First-principles data

HfZrZn$_2$In (Amm2)
functional: r2SCAN
E$_{hull}$: 0.0 meV/atom
energy of cohesion: 3.83 eV/atom
density of states at the Fermi energy: 0.41 per eV per atom
unenhanced Sommerfeld coefficient γ: 4.85 mJ/(mol K²)
ρ$_{calc}$: 9.20 g/cm³
DFT+SOC formation energy: -0.354 eV/atom

Y$_3$Cu$_4$Zn$_4$ (Immm)
functional: r2SCAN
E$_{hull}$: 50 meV/atom
energy of cohesion: 3.36 eV/atom
density of states at the Fermi energy: 0.74 per eV per atom
unenhanced Sommerfeld coefficient γ: 19.1 mJ/(mol K²)
ρ$_{calc}$: 6.68 g/cm³

Zr$_3$TiBi$_4$ (Pmmn)
functional: r2SCAN+rVV10
E$_{hull}$: 84 meV/atom
energy of cohesion: 4.50 eV/atom
density of states at the Fermi energy: 0.54 per eV per atom
unenhanced Sommerfeld coefficient γ: 10.08 mJ/(mol K²)
ρ$_{calc}$: 9.67 g/cm³
DFT+SOC formation energy: -0.350 eV/atom

RuZnGa$_2$ (P4/mmm)
functional: PBEsol+DMFT
γ: 5.316 mJ/(mol K²)

HoB$_6$ (Pm$\bar{3}$m), element: Ho
functional: a learned potential, harmonic, on a structure that the potential relaxed and DFT didn't
upper edge divided by lower edge of the lowest-frequency gap in the phonon spectrum computed with a machine-learning force field (1 without a gap): 1.86
zero-point energy from a machine-learned potential: 113.3 meV/atom
vibrational entropy at 298 K from a machine-learning potential: 100.1 J/(mol K)
holmium phonon band centre from a machine-learned interatomic potential: 57 1/cm
single-axis rms vibrational amplitude of holmium at 298 K with a machine learning interatomic potential: 0.119 angstrom

La$_3$YO$_6$ (R$\bar{3}$)
functional: r2SCAN
constant-volume heat capacity at 50 K: 38 J/(mol K)
constant-volume heat capacity at 100 K: 103 J/(mol K)
constant-volume heat capacity at 200 K: 181 J/(mol K)
constant-volume heat capacity at 298 K: 213 J/(mol K)
constant-volume heat capacity at 600 K: 239 J/(mol K)
constant-volume heat capacity at 1000 K: 246 J/(mol K)

Ti6VMn2 (C2/m)
functional: r2SCAN
E$_{hull}$: 66 meV/atom
energy of cohesion: 4.37 eV/atom
density of states at the Fermi energy: 0.99 per eV per atom
unenhanced Sommerfeld coefficient γ: 20.97 mJ/(mol K²)
ρ$_{calc}$: 5.22 g/cm³

Ti4IrRh3Sb4 (P-43m)
functional: r2SCAN
α$_V$/3 (300 K): 6.939 ×10⁻⁶ K⁻¹
Grüneisen coefficient at a temperature of 300 K: 1.642
isobaric heat capacity at room temperature: 281.4 J/(mol K)
entropy at 298.15 K: 365.3 J/(mol K)